r²SCAN gives orthorhombic SnSc7S5 in Cmcm a computed band gap of 0.00 eV.

r²SCAN gives trigonal ordered Na0.5Li0.5BC in P-3m1 a computed band gap of 1.30 eV.

HSE06 predicts that trigonal ZnRbSbCl6 in P312 has a computed band gap of 4.24 eV.

evGW@r2SCAN gives trigonal PtNaO6I in P312 a computed band gap of 4.79 eV.